Fe$_7$GaAl$_4$(10$\bar{1}$0) [P$\bar{3}$m1], 10.5 Å thick film by DFT (r2SCAN) -> total magnetic moment per atom 1.38 μB/atom
NiV2Te2O10 [P-1] by r2SCAN, with HSE06's ε∞ -> maximum phonon frequency ω$_{max}$ at Γ (with NAC) 934 cm⁻¹
Sr$_2$OI$_2$ [Ibam] by DFT (r2SCAN) -> bulk modulus K 27 GPa
FeRh$_4$Pt$_5$ [Pmmm] by DFT (r2SCAN) -> magnetization 0.56 T, spin polarization P at the Fermi energy 10 %